At the DFT (r2SCAN) level, NbIrSn (F-43m) shows a shortest Ir–Sn distance of 2.69 angstrom and a shortest Nb–Ir distance of 2.69 angstrom.

According to DFT (r2SCAN), the (10-12) surface of ScHf2N3 (P-3m1) has a surface energy per unit area of 1.64 J m⁻².

At the DFT (r2SCAN) level, Cs2MoCl6 (I4/mmm) shows an ε at σ_max in tension of 5 % and an ideal strength in ⟨100⟩ tension of 0.711 GPa.

At the DFT (r2SCAN) level, ordered Ge0.25Si0.75 (P3m1, trigonal) shows a calculated band gap of 0.60 eV.

According to r²SCAN + spin-orbit coupling, negative charge carriers (e⁻) in Zn6VO4(PO4)3 (P1, triclinic) (remark: The electrons are so heavy that they may hop rather than move in bands, which the calculation assumes) has a Seebeck coefficient α for a doping density of 1e+18/cm³ at 600 K of -762 μV/K, a Seebeck coefficient α for a doping density of 1e+19/cm³ at 600 K of -564 μV/K, a Seebeck coefficient α for a doping density of 1e+20/cm³ at 600 K of -365 μV/K and a Seebeck coefficient α for a doping density of 1e+21/cm³ at 600 K of -160 μV/K.

According to PET-OMat-S (machine-learned potential), a Cl_C center in rhombohedral graphite (C) (substitution level 1/50) (remark: doubtful: it includes the strain energy of another functional's geometry) has an energy of substitution of 7.19 eV.

At the DFT (r2SCAN) level, Sc3Ga2Ge3 (I4cm, tetragonal) shows an ε″ (interband, 0.5 eV) of 47, an ε″ (interband, 0.75 eV) of 53, an ε″ (interband, 1 eV) of 47, an ε″ (interband, 1.25 eV) of 40, an ε″ (interband, 1.5 eV) of 31 and an ε″ (interband, 2 eV) of 27.

At the HSE06+D3(BJ) level, Ga3In2SbN3As3 (P31m, trigonal) shows a calculated band gap of 0.00 eV.

According to WC, KN3 (R-3m, rhombohedral) has a minimum optical phonon frequency ω_min at the Γ point (imaginary modes negative) of 130.0 cm⁻¹.

According to DFT (r2SCAN), ZrNbFe4 (F-43m, cubic) has a shear modulus G of 87.5 GPa, a Young's modulus E of 220 GPa, a lateral contraction ratio ν of 0.26, a theoretical density of 7.89 g/cm3, a K of 151 GPa and an A^U of 0.05.

At the DFT (r2SCAN) level, the (100) surface of Ru2Ge3 (P-4c2) (ending in half a plane of Ge over Ge and 2 Ru) shows a WF of 4.79 eV.

According to r²SCAN+rVV10, YPaSe4 (C2/m, monoclinic) has a phonon contribution to the Helmholtz free energy (T = 50 K) of 24 meV per atom, a phonon contribution to the Helmholtz free energy (T = 100 K) of 18 meV per atom, a phonon contribution to the Helmholtz free energy (T = 200 K) of -6 meV per atom, a phonon contribution to the Helmholtz free energy (T = 298 K) of -42 meV per atom, a phonon contribution to the Helmholtz free energy (T = 600 K) of -194 meV per atom and a phonon contribution to the Helmholtz free energy (T = 1000 K) of -457 meV per atom.

According to r²SCAN+rVV10, NaSrAuSe2 (P2/c) has a shortest Au–Se distance of 2.43 angstrom, a shortest Na–Se distance of 2.93 angstrom and a shortest Sr–Se distance of 3.11 angstrom.

According to DFT (LDA), NbW2CN2 (Cm) has an E_f of -1.00 eV atom⁻¹.

According to r²SCAN+rVV10, Ba2PbPaS6 (P2_1/c, monoclinic) has an electronic density of states at the Fermi level N(E_F) of 0.42 per eV per atom.

According to r²SCAN+rVV10, a film of hexagonal CdSe(11-20) on rhombohedral NaScO2(10-14) has a work of separation of 0.39 J m⁻², a shortest distance across the interface of 2.30 angstrom and an interface dipole of 1.15 eV.

According to DFT (r2SCAN), Zr2RhAl3 (P6_3/mmc, hexagonal) has a calculated band gap of 0.00 eV.

According to EAM (force field), Co7Ag (Fmm2, orthorhombic) has a Hill shear modulus of 55.61 GPa, a Young's modulus (Voigt–Reuss–Hill average) of 150.5 GPa, a Voigt-Reuss-Hill Poisson ratio ν_VRH of 0.353, a polycrystalline longitudinal sound velocity of 5.208 km/s, an aggregate shear-wave velocity V_S of 2.484 km/s and an elastic Debye temperature θ_D of 363.5 K.

At the r²SCAN with HSE06 band edges level, a N_O center in double perovskite Ba2CaTeO6 (at the allowed chemical potentials that minimize its formation energy) shows a formation energy for E_F in the middle of the band gap of 3.39 eV.

At the r²SCAN+rVV10 level, Cs3RbCu2As2 (Pm) shows a hole effective mass along a direction 7° from [10−1] of 1.1 m_0, a m*_h,b of 1.4 m_0 and a m_h* along [101] of 3.8 m_0.

According to DFT (r2SCAN), Ca5Ge3H (I4/mcm) has a percentage lattice strain Δa/a at 1% volume dilatation of 0.30 and a % change in c per 1% change in cell volume of 0.41.

At the DFT (r2SCAN) level, a (001) slab of Ti5VFe4 (P4/mmm, tetragonal) shows a surface energy per unit area of 2.09 J m⁻².

At the hybrid DFT (HSE06) level, Cs2LiFe3F12 (R-3m, rhombohedral) shows a largest absolute integrated magnetization in any Fe atomic sphere of 4.06 Bohr magnetons and a largest absolute integrated magnetization in any F atomic sphere of 0.14 Bohr magnetons.

At the r²SCAN + spin-orbit coupling level, electrons in K2NiF4-type Rb2MgF4 (I4/mmm) shows a Seebeck coefficient α for a doping density of 1e+18/cm³ at 300 K of -408 μV/K, a Seebeck coefficient α for a doping density of 1e+19/cm³ at 300 K of -217 μV/K and a Seebeck coefficient α for a doping density of 1e+20/cm³ at 300 K of -70 μV/K.